Simulation summary

Formula, Symmetry, Method, Result
In₂AgAsTe₂, "I4̄m2, no. 119", DFT-HSE06, cell volume (12 atoms) 386.0 Å³
Mo₄W₄Ta, "I4/mmm, no. 139", PET-OMat-S (machine-learned potential), cell volume (Z = 2) 291.4 Å³
Sn5Si7, P3m1, DFT (LDA), cell volume 296.6 Å³; number of atoms in the cell 12
GaIr₃Sc₂, "P3̄m1, no. 164", DFT-r2SCAN, cell volume (12 atoms) 186.2 Å³; volume per atom 15.52 Å³
AlCuTeS, "Cc, no. 9", r2SCAN+rVV10, cell volume (Z = 4) 355.0 Å³; volume per atom 22.19 Å³
TeAsI, "C2/m, no. 12", sX-LDA, cell volume 359.8 Å³; number of formula units Z 4
Ga₂AlAs₃, "I4̄m2, no. 119", PBE+D3, cell volume 279.1 Å³; number of atoms in the cell 12
Na₂H₂AsCl, "Pm, no. 6", DFT-PBE, cell volume (6 atoms) 123.4 Å³; volume per atom 20.56 Å³
Zn4S2SeTe, P-4m2, MS0, cell volume (8 atoms) 178.9 Å³
β-Nb₂C, -, DFT-r2SCAN, cell volume (Z = 3) 126.4 Å³
Al₂Pt₅Ni, "I4/mmm, no. 139", PET-OMat-S (machine-learned potential), cell volume (16 atoms) 232.1 Å³
ZnLiAu₄Cd₂Ba₂, "C222, no. 21", HISS, cell volume 502.4 Å³; number of atoms in the cell 20; volume per atom 25.12 Å³
CrTiZr₄N₆, "C2/m, no. 12", DFT-HSE06, cell volume (Z = 2) 274.2 Å³; volume per atom 11.42 Å³
Ag3V4O12, P1, r2SCAN+U+rVV10, cell volume (38 atoms) 474.2 Å³; volume per atom 12.48 Å³
rock salt AgF, "Fm3̄m, no. 225", DFT-PBEsol, cell volume (Z = 4) 116.8 Å³; volume per atom 14.60 Å³
Mo₂Zr₃Si₃, "P6₃/mcm, no. 193", DFT-r2SCAN, cell volume 271.7 Å³; number of formula units Z 2